First-principles data

Task: estimate the r²SCAN+rVV10 result for PmAgCs2Cl6 (Fm-3m, No. 225).
Answer: volume per atom 31.2 Å^3/atom

Q: What does DFT-r2SCAN give for Cd2Sn2PAs3 (C2)?
A: The volume per atom is 27.6 Å^3/atom.

Q: What does DFT-HSE06 give for ScYSrTe4 (P2/m, No. 10)?
A: The volume per atom is 36.0 Å^3/atom.

Q: What does MACE-MPA-0 (machine-learned potential) give for IrRu2Si3 (P4/mmm, No. 123)?
A: The volume per atom is 12.8 Å^3/atom.

Task: estimate the DFT-r2SCAN result for In16Fe3La4 (P4/mmm, No. 123).
Answer: volume per atom 24.6 Å^3/atom

Q: What does SevenNet-0 (machine-learned potential) give for Ni2ZnSb (Fm-3m, No. 225)?
A: The volume per atom is 14.3 Å^3/atom.

Q: What does DFT-PBEsol give for ordered Zr0.25Ti0.75Si0.5Ge0.5 (Pm, No. 6)?
A: The volume per atom is 15.8 Å^3/atom.

Q: What does r²SCAN+U give for TcVTi4BaNaO14 (R3, No. 146)?
A: The volume per atom is 11.3 Å^3/atom.